DFT results

Calculations on Ba3SiO5 (P-43m, cubic) with PBEsol yield a formation energy of -2.94 eV atom⁻¹.
Calculations on CrVO3 (P-1) with r2SCAN+U yield a formation energy of -2.44 eV atom⁻¹.
With r2SCAN+rVV10, we obtain for SnAgLa2Se5 (Cmc2_1, orthorhombic) a formation energy of -1.40 eV atom⁻¹.
Calculations on In4Ag2Ba (Cmmm, orthorhombic) with r²SCAN yield a formation energy of -0.28 eV atom⁻¹.
With r2SCAN+U+rVV10, we obtain for Ti3TeI4Br3 (P3m1, trigonal) a formation energy of -1.07 eV atom⁻¹.
With r2SCANh, we obtain for Ge(SeO3)2 (P21/c) a formation energy of -1.12 eV atom⁻¹.
Calculations on Mo3C (P4/nmm, tetragonal) with PBEsol yield a formation energy of -0.02 eV atom⁻¹.
With vdW-DF-cx, we obtain for WRuNi2 (P4/mmm) a formation energy of -0.04 eV atom⁻¹.
Calculations on Pt3O4 (Cmmm, orthorhombic) with r²SCAN yield a formation energy of -0.53 eV atom⁻¹. In the lab, Pt3O4 (phase not stated) shows a formation enthalpy of -39 kcal/mol (298 K).
With HSE06, we obtain for ReMo6Nb11O48 (P1, triclinic) a formation energy of -2.36 eV atom⁻¹.
With SevenNet-0 (machine-learned potential), we obtain for Zr2TaB6 (P6/mmm) a formation energy of -0.93 eV atom⁻¹.
With PBEsol, we obtain for Zr3CeC2N2 (P2_1/m, monoclinic) a formation energy of -1.34 eV atom⁻¹.
Calculations on Al5CuW2 (P-4m2, tetragonal) with r²SCAN yield a formation energy of -0.20 eV atom⁻¹.
Calculations on Bi2Ag2Ba (I4/mmm, tetragonal) with r2SCAN+rVV10 yield a formation energy of -0.42 eV atom⁻¹.
Calculations on In2Ga3As4Sb (R3m) with HSE06 yield a formation energy of -0.32 eV atom⁻¹.
With AM05, we obtain for Ti2NbZrSi4 (Pm, monoclinic) a formation energy of -0.86 eV atom⁻¹.
With r²SCAN, we obtain for GaAgV (P4/nmm, tetragonal) a formation energy of -0.11 eV atom⁻¹.
Calculations on Sc5Y2N7 (C2/m, monoclinic) with r2SCAN+SOC (remark: doubtful: it includes the strain energy of another functional's geometry) yield a formation energy of -2.07 eV atom⁻¹.
With HSE06, we obtain for Sn7Ge4Si (P3m1, trigonal) (remark: doubtful: it includes the strain energy of another functional's geometry) a formation energy of 0.10 eV atom⁻¹.
Calculations on Cu2AgNaF8 (I-4, tetragonal) with r²SCAN yield a formation energy of -1.77 eV atom⁻¹.
With r²SCAN, we obtain for ZnRhZrSc (F-43m, cubic) a formation energy of -0.61 eV atom⁻¹.
With r²SCAN, we obtain for CaNiSb (I41md) a formation energy of -0.70 eV atom⁻¹.
Calculations on CrTl3Br6 (P2_1/c, monoclinic) with r2SCAN+U+rVV10 yield a formation energy of -0.95 eV atom⁻¹.
Calculations on Sn6CuPt (R-3, rhombohedral) with HSE06 yield a formation energy of -0.06 eV atom⁻¹.